First-principles data

With BLYP, we obtain for RbAuH₃ (space group I4/mmm, no. 139) a hole effective mass mh* harmonically averaged over directions of 0.560 m₀.

With DFT-r2SCAN, we obtain for AuGaSiSe₄ (space group I4̄, no. 82) a hole effective mass mh* harmonically averaged over directions of 1.316 m₀.

With TM, we obtain for Sr₃Sc₄O₉ (space group R3̄m, no. 166) a hole effective mass mh* harmonically averaged over directions of 1.285 m₀.

Calculations on RbNaCu₂Se₂ (space group P3̄m1, no. 164) with WC (remark: doubtful: the gap is so narrow that the bands may be inverted) yield a hole effective mass mh* harmonically averaged over directions of 0.107 m₀.

With mBEEF, we obtain for SnBr4 (space group C2/c) (at 8 GPa) a hole effective mass mh* harmonically averaged over directions of 0.659 m₀.

With DFT-PBEsol, we obtain for CsNa₂As (space group Fm3̄m, no. 225) a hole effective mass mh* harmonically averaged over directions of 0.194 m₀, an isotropic shear modulus μ (Hill approximation) of 5.11 GPa, an E_VRH of 14.18 GPa, an elastic stiffness constant C11 of 42.17 GPa and an elastic stiffness constant C12 of 10.64 GPa.

With DFT (LDA), we obtain for Cd₄SSe₂Te (space group P4̄m2, no. 115) a hole effective mass mh* harmonically averaged over directions of 0.112 m₀, an isotropic shear modulus μ (Hill approximation) of 16.19 GPa, an E_VRH of 44.36 GPa, an elastic stiffness constant C11 of 85.84 GPa and an elastic stiffness constant C12 of 36.88 GPa.

With DFT-r2SCAN, we obtain for Hf₂Ni₂AlAs (space group I4̄2d, no. 122) (under uniaxial strain of +2% in the [001] direction) (remark: doubtful) a hole effective mass mh* harmonically averaged over directions of 0.859 m₀.